DFT results

Na14Mg2Te9 (space group P-3), N on Te's site, site 6g at 0.05 0.69 0.66, in the growth that favours it most | r2SCAN+rVV10 with HSE06 band edges | formation energy E_f of the defect with charge +3 for a Fermi level at the top of the valence band: 3.56 eV | formation energy E_f of the defect with charge +2 for a Fermi level at the top of the valence band: 3.04 eV | formation energy E_f of the defect with charge +1 for a Fermi level at the top of the valence band: 3.59 eV | formation energy E_f of the defect with charge 0 for a Fermi level at the top of the valence band: 4.32 eV | formation energy E_f of the defect with charge -1 for a Fermi level at the top of the valence band: 5.88 eV
CoSbS3 (space group Pnma), interstitial Co, in the growth that favours it most | r2SCAN with HSE06 band edges (remark: further charges may be stable) | formation energy E_f of the defect with charge +3 for a Fermi level at the top of the valence band: 0.86 eV | formation energy E_f of the defect with charge +2 for a Fermi level at the top of the valence band: 0.47 eV | formation energy E_f of the defect with charge +1 for a Fermi level at the top of the valence band: 0.80 eV
HgZnSe2 (space group I-42d), Se on Hg's site, in the growth that favours it most | r2SCAN+rVV10 with HSE06 band edges (remark: further charges may be stable) | formation energy E_f of the defect with charge +2 for a Fermi level at the top of the valence band: 1.07 eV | formation energy E_f of the defect with charge +1 for a Fermi level at the top of the valence band: 1.09 eV | formation energy E_f of the defect with charge 0 for a Fermi level at the top of the valence band: 1.38 eV
Sr2O(CN2) (space group R-3m, #166), silicon-on-nitrogen substitution, in the growth that favours it most | r2SCAN with HSE06 band edges | formation energy E_f of the defect with charge 0 for a Fermi level at the top of the valence band: 4.77 eV | formation energy E_f of the defect with charge -1 for a Fermi level at the top of the valence band: 7.38 eV
M-type holmium tantalate, magnesium-on-holmium substitution, in the growth that favours it most | r2SCAN with HSE06 band edges | formation energy E_f of the defect with charge -1 for a Fermi level at the top of the valence band: 3.31 eV
Cu2HgGeTe2Se2 (space group C2, #5), fluorine-on-selenium substitution, in the growth that favours it most | r2SCAN+rVV10 with HSE06 band edges | formation energy E_f of the defect with charge +1 for a Fermi level at the top of the valence band: 1.08 eV | formation energy E_f of the defect with charge -1 for a Fermi level at the top of the valence band: 1.65 eV | formation energy E_f of the defect with charge -2 for a Fermi level at the top of the valence band: 2.58 eV
Au2O3 (space group Fdd2), interstitial Cu, in equilibrium with the phases into which the crystal would decompose | r2SCAN with HSE06 band edges | formation energy E_f of the defect with charge +1 for a Fermi level at the top of the valence band: 0.78 eV | formation energy E_f of the defect with charge 0 for a Fermi level at the top of the valence band: 3.05 eV
PdB2O4 (space group I-42d, #122), boron vacancy, site 8d at 1.0 0.25 0.12, in the growth that favours it most | r2SCAN with HSE06 band edges | formation energy E_f of the defect with charge -3 for a Fermi level at the top of the valence band: 11.52 eV
orpiment (arsenic trisulfide) (space group P21/c, #14), fluorine-on-sulfur substitution, site 4e at 0.06 0.71 0.12, in the growth that favours it most | r2SCAN+rVV10 with HSE06 band edges | formation energy E_f of the defect with charge +1 for a Fermi level at the top of the valence band: -0.11 eV | formation energy E_f of the defect with charge 0 for a Fermi level at the top of the valence band: 1.19 eV | formation energy E_f of the defect with charge -1 for a Fermi level at the top of the valence band: 3.11 eV
ZnGa2SiAs4 (space group I-42m, #121), chromium-on-zinc substitution, in the growth that favours it most | r2SCAN with HSE06 band edges | formation energy E_f of the defect with charge +2 for a Fermi level at the top of the valence band: 1.14 eV | formation energy E_f of the defect with charge +1 for a Fermi level at the top of the valence band: 0.70 eV | formation energy E_f of the defect with charge 0 for a Fermi level at the top of the valence band: 1.05 eV | formation energy E_f of the defect with charge -1 for a Fermi level at the top of the valence band: 2.13 eV | formation energy E_f of the defect with charge -2 for a Fermi level at the top of the valence band: 4.75 eV
CdAl4As4Se (space group R3m, #160), cadmium vacancy, in the growth that favours it most | r2SCAN with HSE06 band edges (remark: further charges may be stable) | formation energy E_f of the defect with charge -1 for a Fermi level at the top of the valence band: 2.28 eV | formation energy E_f of the defect with charge -2 for a Fermi level at the top of the valence band: 3.36 eV
Sr2ZnMoO6 (space group I4/m), Mn on Zn's site, in the growth that favours it most | r2SCAN with HSE06 band edges | formation energy E_f of the defect with charge -1 for a Fermi level at the top of the valence band: 4.54 eV
1:2 ordered perovskite barium magnesium tantalate, magnesium vacancy, in the growth that favours it most | r2SCAN with HSE06 band edges | formation energy E_f of the defect with charge -2 for a Fermi level at the top of the valence band: 5.52 eV
ZnBe3Te4 (space group P-43m), Te vacancy, in the growth that favours it most | r2SCAN with HSE06 band edges (remark: further charges may be stable) | formation energy E_f of the defect with charge +2 for a Fermi level at the top of the valence band: 1.06 eV | formation energy E_f of the defect with charge +1 for a Fermi level at the top of the valence band: 2.26 eV | formation energy E_f of the defect with charge 0 for a Fermi level at the top of the valence band: 2.96 eV | formation energy E_f of the defect with charge -1 for a Fermi level at the top of the valence band: 4.67 eV | formation energy E_f of the defect with charge -2 for a Fermi level at the top of the valence band: 6.91 eV | formation energy E_f of the defect with charge -3 for a Fermi level at the top of the valence band: 9.73 eV
InGeTe3 (space group R-3, #148), selenium-on-tellurium substitution, in the growth that favours it most | r2SCAN+rVV10 with HSE06 band edges | formation energy E_f of the defect with charge 0 for a Fermi level at the top of the valence band: 0.06 eV
Na3Cd2AsO6 (space group C2/m, #12), cadmium vacancy, in the growth that favours it most | r2SCAN with HSE06 band edges | formation energy E_f of the defect with charge +1 for a Fermi level at the top of the valence band: 2.68 eV | formation energy E_f of the defect with charge -1 for a Fermi level at the top of the valence band: 4.02 eV | formation energy E_f of the defect with charge -2 for a Fermi level at the top of the valence band: 5.79 eV
AgCd2GaSe4 (space group I-42m, #121), cadmium vacancy, in the growth that favours it most | r2SCAN+rVV10 with HSE06 band edges (remark: further charges may be stable) | formation energy E_f of the defect with charge +2 for a Fermi level at the top of the valence band: 1.96 eV | formation energy E_f of the defect with charge -1 for a Fermi level at the top of the valence band: 1.99 eV | formation energy E_f of the defect with charge -2 for a Fermi level at the top of the valence band: 2.71 eV
K4GeSe4 (space group P-43n, #218), germanium vacancy, site 6c at 0.25 0.5 0, in the growth that favours it most | r2SCAN+rVV10 with HSE06 band edges (remark: further charges may be stable) | formation energy E_f of the defect with charge -4 for a Fermi level at the top of the valence band: 12.37 eV
rhombohedral barium bismuthate (space group R-3, #148), carbon-on-oxygen substitution, in the growth that favours it most | r2SCAN with HSE06 band edges (remark: further charges may be stable) | formation energy E_f of the defect with charge 0 for a Fermi level at the top of the valence band: 8.23 eV | formation energy E_f of the defect with charge -2 for a Fermi level at the top of the valence band: 9.95 eV
W2SeS3 (space group Pm, #6), tungsten vacancy, site 1b at 0.49 0.5 1.0, in the growth that favours it most | r2SCAN+rVV10 with HSE06 band edges (remark: further charges may be stable) | formation energy E_f of the defect with charge +2 for a Fermi level at the top of the valence band: 5.37 eV | formation energy E_f of the defect with charge +1 for a Fermi level at the top of the valence band: 4.57 eV | formation energy E_f of the defect with charge 0 for a Fermi level at the top of the valence band: 4.38 eV | formation energy E_f of the defect with charge -1 for a Fermi level at the top of the valence band: 4.79 eV | formation energy E_f of the defect with charge -2 for a Fermi level at the top of the valence band: 5.62 eV | formation energy E_f of the defect with charge -3 for a Fermi level at the top of the valence band: 6.92 eV
trirutile-type lithium hexafluorogermanate, lithium interstitial, in the growth that favours it most | r2SCAN with HSE06 band edges (remark: further charges may be stable) | formation energy E_f of the defect with charge +1 for a Fermi level at the top of the valence band: -4.61 eV
ZrO2 (zirconia) (space group P42/nmc, #137), tantalum at an interstitial site, in the growth that favours it most | r2SCAN with HSE06 band edges (remark: further charges may be stable) | formation energy E_f of the defect with charge +5 for a Fermi level at the top of the valence band: -13.97 eV | formation energy E_f of the defect with charge +4 for a Fermi level at the top of the valence band: -10.49 eV | formation energy E_f of the defect with charge +3 for a Fermi level at the top of the valence band: -7.18 eV | formation energy E_f of the defect with charge +2 for a Fermi level at the top of the valence band: -3.56 eV | formation energy E_f of the defect with charge +1 for a Fermi level at the top of the valence band: 0.04 eV
K2Ge(IO3)6 (space group R-3, #148), gallium-on-germanium substitution, in equilibrium with the phases into which the crystal would decompose | r2SCAN with HSE06 band edges | formation energy E_f of the defect with charge +1 for a Fermi level at the top of the valence band: 0.84 eV | formation energy E_f of the defect with charge 0 for a Fermi level at the top of the valence band: 0.87 eV | formation energy E_f of the defect with charge -1 for a Fermi level at the top of the valence band: 1.75 eV
MgNH (magnesium imide) (space group P6/m, #175), scandium-on-magnesium substitution, site 6j at 0.07 0.43 0, in equilibrium with the phases into which the crystal would decompose | r2SCAN with HSE06 band edges (remark: further charges may be stable) | formation energy E_f of the defect with charge +1 for a Fermi level at the top of the valence band: -1.32 eV | formation energy E_f of the defect with charge 0 for a Fermi level at the top of the valence band: 2.07 eV